Simulation summary

Sn2BiF (P21/m) by PET-MAD, harmonic, at constant volume, on a structure that the potential relaxed and DFT didn't → harmonic heat capacity at 298 K by a learned potential 96.0 J/(mol K)
Re2Ta3B2 (Cmmm) by a learned potential, harmonic, at constant volume, on a structure that the potential relaxed and DFT didn't → harmonic heat capacity at 298 K by a learned potential 144.2 J/(mol K)
ThScMnO5 (C2/m) by PET-OMat, harmonic, at constant volume, on a structure that the potential relaxed and DFT didn't → harmonic heat capacity at 298 K by a learned potential 158.4 J/(mol K)
Zr5BaO11 (P21/c) by a learned potential, harmonic, at constant volume, without any electrons' part, on a structure that the potential relaxed and DFT didn't → harmonic heat capacity at 298 K by a learned potential 326 J/(mol K)
HfNiYN3 (Pnma) by PET-MAD, harmonic, at constant volume, on a structure that the potential relaxed and DFT didn't → harmonic heat capacity at 298 K by a learned potential 115.8 J/(mol K)
columbite nickel(II) niobate (NiNb2O6) by a learned potential, harmonic, at constant volume, without any electrons' part, on a structure that the potential relaxed and DFT didn't → harmonic heat capacity at 298 K by a learned potential 166.5 J/(mol K)
Sc2SrSiO6 (P21/c) by PET-MAD, harmonic, at constant volume, on a structure that the potential relaxed and DFT didn't → harmonic heat capacity at 298 K by a learned potential 182 J/(mol K)
Ca3RuInP4 (Cmc21) by PET-MAD, harmonic, at constant volume, on a structure that the potential relaxed and DFT didn't → harmonic heat capacity at 298 K by a learned potential 205.2 J/(mol K)
AlInAg2Se4 (I-4) by a learned potential, harmonic, at constant volume, without any electrons' part, on a structure that the potential relaxed and DFT didn't → harmonic heat capacity at 298 K by a learned potential 187.2 J/(mol K)
Ba2Lu2O5 (Ima2) by a learned potential, harmonic, at constant volume, without any electrons' part, on a structure that the potential relaxed and DFT didn't → harmonic heat capacity at 298 K by a learned potential 191.7 J/(mol K)
YAuF6 (P4/mnc) by PET-MAD, harmonic, at constant volume, on a structure that the potential relaxed and DFT didn't → harmonic heat capacity at 298 K by a learned potential 169.6 J/(mol K)
ScLaC2 (C2/m) by PET-MAD, harmonic, at constant volume, on a structure that the potential relaxed and DFT didn't → harmonic heat capacity at 298 K by a learned potential 83.6 J/(mol K)
Hg2Zn3O5 (Pc) by PET-MAD, harmonic, at constant volume, on a structure that the potential relaxed and DFT didn't → harmonic heat capacity at 298 K by a learned potential 207 J/(mol K)
HgLiRbS2 (I-4m2) by a learned potential, harmonic, at constant volume, on a structure that the potential relaxed and DFT didn't → harmonic heat capacity at 298 K by a learned potential 115.5 J/(mol K)
Zn3PtO5 (Pbam) by PET-MAD, harmonic, at constant volume, on a structure that the potential relaxed and DFT didn't → harmonic heat capacity at 298 K by a learned potential 174.6 J/(mol K)
LaRhB (Cmmm) by PET-MAD, harmonic, at constant volume, on a structure that the potential relaxed and DFT didn't → harmonic heat capacity at 298 K by a learned potential 63.0 J/(mol K)